Simulation summary

Formula	Symmetry	Functional	Result
ScIn₂S₄	R3̄m	rev-vdW-DF2	volume of the conventional unit cell (hexagonal axes) 509.0 Å³; number of atoms in the cell 21
TlSe-type InGaSe₂	-	HSE06 hybrid DFT	conventional cell volume 415.1 Å³; number of formula units Z 4; volume per atom 25.95 Å³
MgZnMo2As4	P-3m1	r2SCAN meta-GGA	unit-cell volume 142.0 Å³; number of formula units Z 1; volume per atom 17.75 Å³
Hg₂SnSiP₄	C2	PET-MAD-S 1.6+D3(BJ) (machine-learned potential)	volume of the conventional unit cell 365.0 Å³; number of atoms in the cell 16; volume per atom 22.81 Å³
KAuCl₂	P6₃/mmc	DFT (PBEsol)	unit-cell volume (8 atoms) 299.6 Å³
elemental manganese	Pm3̄n	DFT (PBEsol)	conventional cell volume 84.00 Å³; number of atoms in the cell 8
Pd	Fm-3m	DFT (PBE)	unit cell volume 61.45 Å³; number of atoms in the cell 4; volume per atom 15.36 Å³
K2FCl	R-3m	HSE06 hybrid DFT	unit cell volume (hexagonal axes) 301.6 Å³; number of atoms in the cell 12
Ca₂RuH₆	Fm3̄m	HSE06 hybrid DFT	unit-cell volume 370.9 Å³; number of atoms in the cell 36; volume per atom 10.30 Å³
LaRhPdSi₂	I4̄m2	DFT (PBEsol)	cell volume (Z = 2) 173.5 Å³; volume per atom 17.35 Å³
NbRu₃	Pmm2	r2SCAN meta-GGA	unit cell volume (Z = 1) 58.11 Å³
Mg₅STeSe₃	Cm	DFT (PBEsol)	volume of the unit cell 532.5 Å³; number of formula units Z 2; volume per atom 26.63 Å³